Simulation summary

Mo5P3 in Amm2 / r2SCAN+rVV10 / unit cell volume: 235.2 Å³ / number of formula units Z: 2
HgCdSe2 in Cm / GGA-PBEsol / unit cell volume: 455.7 Å³ / number of atoms in the cell: 16
Bi2SeO6 in Cmce / GGA-PBEsol / unit cell volume: 447.6 Å³ / number of atoms in the cell: 36
TlAg3Ga20S32 in I-42m / HSE / unit cell volume: 2569 Å³ / number of formula units Z: 2 / volume per atom: 22.94 Å³
Ta2GeC in R3m / r²SCAN / unit cell volume (hexagonal axes): 169.1 Å³ / number of atoms in the cell: 12
FeCo2Rh in I-4m2 / DFT-LDA (remark: doubtful) / unit cell volume (Z = 2): 86.13 Å³ / volume per atom: 10.77 Å³
HfZr3Pt4Pd8 in I4/mmm / r²SCAN / unit cell volume: 513.3 Å³ / number of formula units Z: 2
orthorhombic lead hafnate in Pbam / rev-vdW-DF2 / unit cell volume: 565.6 Å³ / number of formula units Z: 8
Ca2NH in I41/amd / r2SCAN+D3 / unit cell volume: 246.6 Å³ / number of formula units Z: 4 / volume per atom: 15.41 Å³
Rb4F3Br in Pmmm / r²SCAN / unit cell volume (Z = 1): 222.2 Å³
PdSi9 in R-3m / r²SCAN / unit cell volume (hexagonal axes): 2358 Å³ / number of formula units Z: 12
Li11Ga2Al7 in R-3m / r²SCAN / unit cell volume (hexagonal axes): 937.2 Å³ / number of formula units Z: 3